Calculated properties

With r2SCAN+rVV10, we obtain for FrLiTe (P4/nmm) a conventional cell volume (Z = 2) of 213.7 Å³.
With PBE+D3, we obtain for Tl2CeP2S7 (P21/c) (remark: D3 may have made this false) a unit cell volume of 1208 Å³ and a number of formula units Z of 4.
With PBEsol, we obtain for Li2PbMgAsPO8 (P3) a volume of the conventional unit cell of 157.2 Å³ and a number of formula units Z of 1.
With r²SCAN, we obtain for Y2AgO2 (I4/mmm) a unit cell volume (10 atoms) of 181.9 Å³.
Calculations on Li5NCl2 (R-3m) with PBEsol yield a volume of the conventional unit cell (hexagonal axes) of 319.2 Å³, a number of formula units Z of 3 and a volume per atom of 13.30 Å³.
Calculations on TiNbSi2 (C2/m) with optB86b-vdW yield a unit-cell volume of 122.4 Å³ and a number of formula units Z of 2.
With r²SCAN, we obtain for Hf4Co4Ge7 (I4/mmm) a cell volume V of 885.0 Å³ and a number of formula units Z of 4.
Calculations on LuPtSn (F-43m) with PBEsol yield a volume of the unit cell (Z = 4) of 272.4 Å³.
Calculations on SrHfP2O8 (P-3m1) with BEEF-vdW yield a unit cell volume of 173.8 Å³ and a number of formula units Z of 1.
With OFR2, we obtain for Mg2AsP3 (C2) a cell volume of 260.0 Å³, a number of formula units Z of 2 and a volume per atom of 21.67 Å³.
With r²SCAN, we obtain for Sc4CoPt3 (Pmmm) a unit cell volume of 138.1 Å³ and a number of atoms in the cell of 8.
Calculations on NiCoS2 (P-4m2) with rVV10 yield a volume of the conventional unit cell of 66.60 Å³ and a number of formula units Z of 1.
With PET-OMAD-S (machine-learned potential), we obtain for Li4PdCdGa2 (R3m) a volume of the conventional unit cell (hexagonal axes, 24 atoms) of 354.9 Å³ and a volume per atom of 14.79 Å³.
With optB88-vdW, we obtain for CoPdO2 delafossite a volume of the unit cell (hexagonal axes) of 125.8 Å³ and a number of atoms in the cell of 12.
Calculations on Mg8Sn8Sb15As (C2) with HSEsol yield a unit cell volume of 2129 Å³ and a number of formula units Z of 2.
Calculations on Ta3Mn (P4/mmm) with PET-OMat-S (machine-learned potential) yield a unit cell volume of 65.61 Å³, a number of atoms in the cell of 4 and a volume per atom of 16.40 Å³.
Calculations on Ca2Ni12As7 (P-6) with r²SCAN yield a unit cell volume (21 atoms) of 286.2 Å³.
Calculations on Ca2Ni4AgBi3 (P-4m2) with r2SCAN+rVV10 yield a unit cell volume of 202.2 Å³ and a number of formula units Z of 1.
With PBEsol, we obtain for C14 HfMn2 (P63/mmc) a conventional cell volume of 161.9 Å³, a number of formula units Z of 4 and a volume per atom of 13.49 Å³.
With SevenNet-0 (machine-learned potential), we obtain for Ag4HClBr2 (P2/m) a unit cell volume of 166.3 Å³ and a number of atoms in the cell of 8.
With PBE, we obtain for NdCoHg4 (P21/m) a unit cell volume (Z = 2) of 275.0 Å³.
Calculations on WMo7 (Cmmm) with HSE06 yield a cell volume of 247.4 Å³, a number of atoms in the cell of 16 and a volume per atom of 15.47 Å³.
With r²SCAN, we obtain for LaAuCdGe2 (I-4m2) a unit cell volume (Z = 2) of 217.9 Å³.
With HISS, we obtain for La4Sn3 (R-3) a cell volume V (hexagonal axes) of 1432 Å³ and a number of atoms in the cell of 42.